First-principles data

When the (001) Li2SrSiO4 surface [I-42m] is calculated with r2SCAN meta-GGA, the surface ionization energy is 4.86 eV. When the (001) monoclinic NaSbS2 surface (NaSbS2 termination above NaSbS2, from the bulk band edges) is calculated with HSE06 hybrid DFT, the surface ionization energy is 4.99 eV. When a nanosheet of Bi2O2BrI [P4mm] (1L) is calculated with PBEsol+D3(BJ) (remark: doubtful), the surface ionization energy is 6.44 eV. When the (120) surface of Ca2PdO4 [Pbam] (ending in half a plane of Pd over O, from the bulk band edges) is calculated with r2SCAN meta-GGA, the surface ionization energy is 5.32 eV. We ran HSE06 hybrid DFT on the (100) MgCd2SSe2 surface [Cmc21] (film 6.3 angstroms in thickness) and found that its surface ionization energy is 6.73 eV. We ran r2SCAN meta-GGA on the (01-12) Ba3Tb4O9 surface [R32] (remark: 4f levels left out) and found that its surface ionization energy is 4.12 eV. When the (11-20) ilmenite ZnSnO3 surface (film 10.6 angstroms in thickness) is calculated with BEEF-vdW, the surface ionization energy is 7.28 eV. We ran HSE06 hybrid DFT on the (100) surface of Ca3Ni2O7 [Cmc21] (ending in O over Ca, from the bulk band edges) and found that its surface ionization energy is 4.77 eV.